Simulation summary

[r2SCAN+rVV10] hexagonal La3AlTiSe7 in No. 173: bulk modulus B = 52 GPa